Calculated properties

Task: estimate the HSE06 result for Ac2MnInO6 (C2/m).
Answer: theoretical least direct gap 2.91 eV and theoretical band gap with spin-orbit coupling 2.31 eV

Q: What does r2SCAN give for Sn₃Au₇Y₃ (#176)?
A: The formation energy is -0.70 eV/atom.

Task: estimate the HSE06 result for AgCs₂Sb (#63).
Answer: formation energy -0.46 eV/atom

Q: What does r2SCAN give for Ni₂Fe (#12)?
A: The states at the Fermi level per eV per atom of its element (Fe 3d) is 0.65 and the states at the Fermi level per eV per atom of its element (Ni 3d) is 0.61.

Q: What does r2SCAN give for AuIr₄La₈ (#166)?
A: The colour CIELAB (L*) is 69, the colour CIELAB (a*) is 11, the colour CIELAB (b*) is 6 and the colour CIELAB (C*) is 12.

Q: What does HSE06 give for BeP₂ (#15)?
A: The theoretical least direct gap is 1.64 eV.

Task: estimate the r2SCAN+rVV10 result for a neutral Hg vacancy in HgCd4Se5 (R3m) (Hg-rich).
Answer: change of net moment 0.0 μB

Task: estimate the r2SCAN+rVV10 with dielectric-dependent hybrid r2SCAN band edges result for the CuAlSe₂(110)/MgSiAs₂(110) interface (remark: this method missed its lab check).
Answer: valence offset (film less substrate) -0.13 eV and conduction offset (film less substrate) 0.45 eV

Q: What does r2SCAN give for Mg3Cu13 (P4mm)?
A: The shear modulus is 51.4 GPa, the Young's modulus is 135 GPa, the Poisson ratio is 0.31, the density is 7.45 g/cm³, the hydrostatic bulk modulus is 122 GPa and the universal anisotropy index is 1.9.

Task: estimate the HSE06 result for VPbO₃ (#99).
Answer: sizes of the largest moments within atomic spheres (V) 0.71 μB

Q: What does r2SCAN give for K2VO2(PO4) (P21/c)?
A: The vibrational free energy (50 K) is 75 meV/atom, the vibrational free energy (100 K) is 73 meV/atom, the vibrational free energy (200 K) is 60 meV/atom, the vibrational free energy (298 K) is 40 meV/atom, the vibrational free energy (600 K) is -56 meV/atom and the vibrational free energy (1000 K) is -236 meV/atom.

Task: estimate the r2SCAN result for SnNi₂P (#62).
Answer: permittivity at 633 nm (ε1) -3.9 and permittivity at 633 nm (ε2) 20

Q: What does r2SCAN give for InPt₅Te (#123)?
A: The states at the Fermi level per eV per atom of its element (Pt 5d) is 0.37, the states at the Fermi level per eV per atom of its element (In 5s) is 0.042, the states at the Fermi level per eV per atom of its element (In 5p) is 0.28, the states at the Fermi level per eV per atom of its element (Te 5s) is 0.13 and the states at the Fermi level per eV per atom of its element (Te 5p) is 0.21.

Q: What does r2SCAN give for Zr₅GeSb₃ (#193)?
A: The phonon energy below which half of the resistivity at 77 K lies is 15 meV.

Task: estimate the r2SCAN result for Ru₅Sc₆ (#71).
Answer: elastic constant (C11) 188 GPa, elastic constant (C12) 67.8 GPa, elastic constant (C13) 127 GPa, elastic constant (C22) 221 GPa, elastic constant (C23) 65.8 GPa and elastic constant (C33) 174 GPa

Q: What does r2SCAN give for CdP₂ (#98) (at 300 K)?
A: The frequency below which heat is carried in 100 nm grains (50%) is 57 cm-1 and the frequency below which heat is carried in 100 nm grains (90%) is 142 cm-1.

Task: estimate the r2SCAN result for TiZrHf₂O₈ (#35) (-2.4% biaxial strain in the (001) plane).
Answer: longest distance from Hf to its first shell of neighbours 2.100 Å and strain normal to the (001) plane 1.673 %

Task: estimate the r2SCAN result for YMg2Ag2 (P-3m1).
Answer: field gradient Vzz (Ag) -1.68 ×10²¹ V/m² and field gradient's asymmetry (Ag) 0.00

Q: What does r2SCAN give for Ti4CuAu (P4/mmm)?
A: The reflectance (450 nm) is 57 %, the reflectance (550 nm) is 61 %, the reflectance (633 nm) is 60 % and the reflectance (650 nm) is 60 %.

Task: estimate the G0W0+BSE result for CsLiZrF6 (P312) (+3% biaxial strain in the (0001) plane, other dimensions held).
Answer: binding energy of the lowest direct exciton 3.846 eV, energy of the lowest bright exciton 7.779 eV and refractive index at 589 nm with excitons 1.440

Task: estimate the r2SCAN+rVV10 result for IrPtSe₄ (#10).
Answer: volume 20.1 Å³/atom

Task: estimate the r2SCAN with spin–orbit coupling result for PtSeS (R-3m).
Answer: valence spin splitting 0.00 meV, valence spin splitting coefficient α 0.00 eV Å, conduction spin splitting 0.00 meV and conduction spin splitting coefficient α 0.00 eV Å

Task: estimate the vdW-DF3-opt1 result for GaCr₄ (#87).
Answer: density of states within about 0.2 eV of the Fermi level 0.713 states/eV per atom

Q: What does r2SCAN give for AlZnPd₂ (#225)?
A: The nearest neighbours (Pd–Al) is 2.63 Å and the nearest neighbours (Pd–Zn) is 2.63 Å.